Compound	Space group	Theory	Result
TaCrMo₂P₄	Pmm2	PET-OMat-S (machine-learned potential)	volume of the conventional unit cell (Z = 1) 114.6 Å³
SrPd₃Ag₂	P6/mmm	r2SCAN	cell volume 117.7 Å³; number of atoms in the cell 6
CsCl-type PdMg	-	r2SCAN	unit cell volume (2 atoms) 31.46 Å³; volume per atom 15.73 Å³
Sn₅STe₄	Imm2	PBEsol	conventional cell volume 601.4 Å³; number of formula units Z 2
SnBiInTe4	R3m	rev-vdW-DF2	unit cell volume (hexagonal axes, 21 atoms) 687.7 Å³
Na₇TaO₆	R3	MACE-MPA-0 (machine-learned potential)	unit cell volume (hexagonal axes) 571.1 Å³; number of formula units Z 3
KLaSnF₆	P3	PET-MAD-S 1.6 (machine-learned potential)	unit cell volume (Z = 1) 140.6 Å³
Mg₂Co₃Zn	P6₃/mmc	r2SCAN	conventional cell volume (Z = 2) 165.6 Å³